Simulation summary

According to r2SCAN+U+rVV10, CrN6H18I7 in C2/m has an effective density of valence states at 300 K of 1.5e+20 per cm³, a distance to the next valence band of its spin of 0.04 eV and a distance to the valence top of the other spin of 0.00 eV.

According to DFT (r2SCAN), Sc2GeS in P3m1 has an energy of formation of -1.43 eV per atom.

According to r2SCAN+rVV10, C6H14Mn2N2O10P2 in P21/c has a field gradient Vzz (N) of -2.90 ×10²¹ V/m², a field gradient's asymmetry (N) of 0.87, a quadrupole coupling size (N) of 1.43 MHz, a highest NQR line (N) of 1.39 MHz, a field gradient Vzz (Mn) of 2.98 ×10²¹ V/m² and a field gradient's asymmetry (Mn) of 0.70.

According to r2SCAN+rVV10, amorphous 40PbO–60TeO<sub>2</sub> (mol%) (remark: a learned potential made the glass) has a Cahill-Pohl minimum thermal conductivity at 300 K of 0.41 W/(m K), a Cahill-Pohl minimum thermal conductivity at high temperature of 0.42 W/(m K), a longitudinal speed of sound of 2.52 km/s and a transverse speed of sound of 1.31 km/s.

At the evGW0@PBEsol level, CaGeSe<sub>2</sub> in Pm shows a calculated smallest direct gap of 1.040 eV.

At the r2SCAN+rVV10 level, Ag2HgGeTe4 in I-4 shows an electrons per atom (filled shells, Ge 4p) of 2.4, an electrons per atom (filled shells, Te 5s) of 1.8, a band centre from the valence band top (filled shells, Te 5s) of -11.42 eV, an electrons per atom (filled shells, Te 5p) of 4.5 and a band centre from the valence band top (filled shells, Te 5p) of -2.76 eV.

According to r2SCAN, for the best-conducting or the mean polarisation, La<sub>3</sub>NaO<sub>4</sub> in Pm-3m has an energy of the lowest plasmon for the best-conducting or the mean polarisation of 2.37 eV.

According to SCAN+rVV10, In<sub>2</sub>Zn<sub>3</sub>PdZr<sub>2</sub> in P-4m2 has a density of states within about 0.2 eV of the Fermi level of 0.404 states/eV per atom.